First-principles data

ω-Fe [P6/mmm] by HSE03 -> unit-cell volume (3 atoms) 38.96 Å³
triclinic Ag3SbS2TeSe [P1] by HSE06 -> unit-cell volume (Z = 1) 219.0 Å³, volume per atom 27.37 Å³
cubic RuSi2 [Fm-3m] by PBEsol -> unit-cell volume 179.2 Å³, number of formula units Z 4
monoclinic Sn2BaCs2Te4 [C2/m] by PBEsol -> unit-cell volume 732.3 Å³, number of formula units Z 2, volume per atom 40.68 Å³
orthorhombic Ga12P10Se2S [Imm2] by r²SCAN -> unit-cell volume 1050 Å³, number of atoms in the cell 50
tetragonal Al2ZnSiN4 [I-4] by r²SCAN -> unit-cell volume 165.0 Å³, number of atoms in the cell 16
orthorhombic Ni3Pd2 [Immm] by MEAM (force field) -> unit-cell volume 126.4 Å³, number of formula units Z 2, volume per atom 12.64 Å³
SrTa2Nb2O6 [P4/mmm] by r²SCAN -> unit-cell volume 139.8 Å³, number of atoms in the cell 11
rhombohedral Al7Pd2Y3 [R-3m] by PBEsol -> unit-cell volume (hexagonal axes) 666.3 Å³, number of atoms in the cell 36
cubic Ca3GeP [Pm-3m] by PBEsol -> unit-cell volume (Z = 1) 151.6 Å³
CdZn4Te5 [Cm] by PET-OMat-S (machine-learned potential) -> unit-cell volume 617.4 Å³, number of atoms in the cell 20
cubic ZrGe (zirconium monogermanide) [P213] by r²SCAN -> unit-cell volume 157.2 Å³, number of formula units Z 4
tetragonal ordered ZrW0.5Mo0.5 [P4mm] by r2SCAN+SOC -> unit-cell volume (4 atoms) 76.15 Å³, volume per atom 19.04 Å³
tetragonal Zn4Nb3Hf [I4/mmm] by LDA -> unit-cell volume 247.9 Å³, number of atoms in the cell 16, volume per atom 15.49 Å³
tetragonal ZrSe2 (zirconium(IV) selenide) [I-42d] by SCAN+rVV10 -> unit-cell volume (Z = 4) 384.7 Å³, volume per atom 32.06 Å³
monoclinic ZrGe2Si3N8 [Cc] by r²SCAN -> unit-cell volume (Z = 4) 679.5 Å³